At the r2SCAN+rVV10 level, La(OH)$_3$·5H$_2$O (Cm, monoclinic) shows a unit cell volume (44 atoms) of 407.9 Å³. At the DFT (r2SCAN) level, Y2RuGe2 (C2/m) shows a unit cell volume of 412.8 Å³ and a number of formula units Z of 4. According to DFT (LDA), AgHg$_2$BSe$_4$ (I$\bar{4}$, tetragonal) has a unit cell volume (Z = 2) of 364.6 Å³. According to r2SCAN+rVV10, Mg4RuIn8Sn3As16 (I-4m2) has a unit cell volume (64 atoms) of 1743 Å³.